Computed values

| Formula | Space group | Method | Result |
|---|---|---|---|
| triclinic Rb2SbO(OH)5 | P-1, No. 2 | r2SCAN | average QTAIM atomic volume of Rb 24.6 Å³; average QTAIM atomic volume of Sb 9.2 Å³; average QTAIM atomic volume of O 16.3 Å³; average QTAIM atomic volume of H 2.0 Å³ |
| tetragonal Zr3NbZn2 | P4/mmm, No. 123 | r2SCAN | average QTAIM atomic volume of Zr 17.2 Å³; average QTAIM atomic volume of Nb 22.5 Å³; average QTAIM atomic volume of Zn 20.3 Å³ |
| cubic LaYIrZn | F-43m, No. 216 | r2SCAN | average QTAIM atomic volume of La 21.3 Å³; average QTAIM atomic volume of Y 16.0 Å³; average QTAIM atomic volume of Ir 31.8 Å³; average QTAIM atomic volume of Zn 21.6 Å³ |
| cubic Rb2CaCdCl6 | Fm-3m, No. 225 | r²SCAN+rVV10 | average QTAIM atomic volume of Rb 30.6 Å³; average QTAIM atomic volume of Ca 12.4 Å³; average QTAIM atomic volume of Cd 15.0 Å³; average QTAIM atomic volume of Cl 33.5 Å³ |
| orthorhombic EuUTe4 | Imm2, No. 44 | r²SCAN+rVV10 | average QTAIM atomic volume of Eu 20.1 Å³; average QTAIM atomic volume of U 22.0 Å³; average QTAIM atomic volume of Te 36.8 Å³ |
| orthorhombic RbAgUTe3 | Cmcm, No. 63 | r²SCAN+rVV10 | average QTAIM atomic volume of Rb 28.5 Å³; average QTAIM atomic volume of Ag 22.5 Å³; average QTAIM atomic volume of U 22.6 Å³; average QTAIM atomic volume of Te 43.2 Å³ |
| Tl2CdI2Cl2 | I4/mmm | r²SCAN+rVV10 | average QTAIM atomic volume of Tl 32.0 Å³; average QTAIM atomic volume of Cd 15.8 Å³; average QTAIM atomic volume of I 48.9 Å³; average QTAIM atomic volume of Cl 26.8 Å³ |
| tetragonal BaSr4Ca15 | P4/mmm, No. 123 | r2SCAN | average QTAIM atomic volume of Ba 42.7 Å³; average QTAIM atomic volume of Sr 33.0 Å³; average QTAIM atomic volume of Ca 50.8 Å³ |
| NaAcCd2O4 | I4/mmm | r2SCAN | average QTAIM atomic volume of Na 7.7 Å³; average QTAIM atomic volume of Cd 15.6 Å³; average QTAIM atomic volume of Ac 20.2 Å³; average QTAIM atomic volume of O 14.5 Å³ |
| hexagonal Ti3Rh2IrGa3 | P-62m, No. 189 | r2SCAN | average QTAIM atomic volume of Ti 10.1 Å³; average QTAIM atomic volume of Rh 18.9 Å³; average QTAIM atomic volume of Ir 21.6 Å³; average QTAIM atomic volume of Ga 14.9 Å³ |
| tetragonal Ag2ZnSnS4 (silver zinc tin sulfide) | I-4, No. 82 | r2SCAN | average QTAIM atomic volume of Ag 22.2 Å³; average QTAIM atomic volume of Zn 13.3 Å³; average QTAIM atomic volume of Sn 18.6 Å³; average QTAIM atomic volume of S 26.9 Å³ |
| La2Ni2Sb | P4/mbm | r2SCAN | average QTAIM atomic volume of La 22.1 Å³; average QTAIM atomic volume of Ni 18.4 Å³; average QTAIM atomic volume of Sb 30.9 Å³ |